Calculated properties

Formula; measured; Method; Remark; Result
Fm-3m RbF(100) on Fd-3m Ge(100), fit 2; -; r²SCAN+rVV10 with HSE06 band edges; -; "valence offset (film less substrate) -4.92 eV; conduction offset (film less substrate) 2.15 eV"
rhombohedral AlF3(10-14) on top of cubic ScF3(110); -; r²SCAN+rVV10 with HSE06 band edges; -; "valence offset (film less substrate) -0.56 eV; conduction offset (film less substrate) 1.40 eV"
Fd-3m ZnGa2O4(111) on I41/a SrAu2O4(100); -; r²SCAN+rVV10 with HSE06 band edges; -; "valence offset (film less substrate) -0.941 eV; conduction offset (film less substrate) 0.349 eV"
tetragonal AgAlSe2(101) on top of rhombohedral InGaZnO4(11-20); -; r²SCAN+rVV10 with HSE06 band edges; -; "valence offset (film less substrate) 1.79 eV; conduction offset (film less substrate) 1.12 eV"
triclinic In4Sn3O12(01-1) on top of TiO2(110) [P4_2/mnm]; -; r²SCAN+rVV10 with HSE06 band edges; -; "valence offset (film less substrate) -0.27 eV; conduction offset (film less substrate) -0.86 eV"
Fdd2 TiP2S6(100) on I4/mmm Cs2HgO2(110); -; r²SCAN+rVV10 with HSE06 band edges; -; "valence offset (film less substrate) -0.84 eV; conduction offset (film less substrate) -1.92 eV"
Immm Li2PdO2(001) on P21/c ZrO2(11-1); -; r²SCAN+rVV10 with HSE06 band edges; -; "valence offset (film less substrate) 1.28 eV; conduction offset (film less substrate) -0.672 eV"
cubic CuCl(110) on top of rhombohedral B6P(10-11); -; r²SCAN+rVV10 with HSE06 band edges; -; "valence offset (film less substrate) 0.42 eV; conduction offset (film less substrate) -0.42 eV"
tetragonal MgH2(110) on top of hexagonal MoTe2(0001), lattice match 2; -; r²SCAN+rVV10 with HSE06 band edges; -; "valence offset (film less substrate) -2.10 eV; conduction offset (film less substrate) 1.58 eV"
Fm-3m NaCl(100) on Pnma SrH2(001); -; r²SCAN+rVV10 with HSE06 band edges; -; "valence offset (film less substrate) -2.24 eV; conduction offset (film less substrate) 0.236 eV"
rhombohedral Cr2O3(0001) on top of trigonal AlPO4(0001); -; r²SCAN+rVV10 with HSE06 band edges; -; "valence offset (film less substrate) 2.13 eV; conduction offset (film less substrate) -1.17 eV"
P42/mnm SnO2(110) on Pmn21 AgCd2GaS4(100); -; r²SCAN+rVV10 with HSE06 band edges; -; "valence offset (film less substrate) -2.06 eV; conduction offset (film less substrate) -1.43 eV"
tetragonal CaZnF4(112) on top of monoclinic SrSiO3(10-1); -; r²SCAN+rVV10 with HSE06 band edges; -; "valence offset (film less substrate) -2.05 eV; conduction offset (film less substrate) -0.688 eV"
tetragonal CdZnTe2(100) [zincblende (110)] on top of cubic InSb(110); -; r²SCAN+rVV10 with dielectric-dependent hybrid r²SCAN band edges; not checked against measurements; "valence offset (film less substrate) -0.83 eV; conduction offset (film less substrate) 0.91 eV"
tetragonal AlGaAs2(112) [zincblende (110)] on top of tetragonal ZnSiAs2(110), lattice match 3; -; HSE06; not checked against measurements; "valence offset (film less substrate) -0.09 eV; conduction offset (film less substrate) -0.02 eV"
cubic KBr(110) on top of cubic InP(110); -; r²SCAN+rVV10 with HSE06 band edges; -; "valence offset (film less substrate) -2.20 eV; conduction offset (film less substrate) 1.94 eV"
cubic Ca3BiN(100) on top of HfO2(001) [Pbca]; -; r²SCAN+rVV10 with HSE06 band edges; -; "valence offset (film less substrate) 4.05 eV; conduction offset (film less substrate) -1.25 eV"
cubic BAs(111)B on top of tetragonal ZrSiO4(100); -; r²SCAN+rVV10 with HSE06 band edges; -; "valence offset (film less substrate) 4.89 eV; conduction offset (film less substrate) 0.15 eV"
tetragonal HfO2(001) on top of monoclinic Zn3Mo2O9(10-2); -; r²SCAN+rVV10 with HSE06 band edges; -; "valence offset (film less substrate) -0.59 eV; conduction offset (film less substrate) 1.31 eV"
tetragonal ZnGeAs2(100) on top of cubic ZnSe(100), lattice match 2; -; r²SCAN+rVV10 with dielectric-dependent hybrid r²SCAN band edges; not checked against measurements; "valence offset (film less substrate) 1.53 eV; conduction offset (film less substrate) -0.24 eV"
cubic ZnS(110) on top of cubic GaP(110); the interface of ZnS with GaP: valence band offset 0.83 eV (GaP's edge is the higher); r²SCAN+rVV10 with HSE06 band edges; -; valence offset (film less substrate) -1.09 eV
SiO2(101) [P4_12_12] on top of cubic Si(111); "the interface of Si with SiO2 (amorphous): valence band offset 4.7 eV (Si's edge is the higher, film); the interface of SiO2 with Si: conduction band offset 3.2 eV (SiO2's edge is the higher, thermally grown amorphous oxide on silicon)"; r²SCAN+rVV10 with HSE06 band edges; -; "valence offset (film less substrate) -3.91 eV; conduction offset (film less substrate) 2.53 eV"
tetragonal ZnSnAs2(110) on top of tetragonal AlGaAs2(100) [zincblende (110)]; -; r²SCAN+rVV10 with dielectric-dependent hybrid r²SCAN band edges; not checked against measurements; "valence offset (film less substrate) 0.44 eV; conduction offset (film less substrate) -0.79 eV"
hexagonal WS2(0001) on top of cubic NaBr(110), lattice match 2; -; r²SCAN+rVV10 with HSE06 band edges; -; "valence offset (film less substrate) 1.30 eV; conduction offset (film less substrate) -2.53 eV"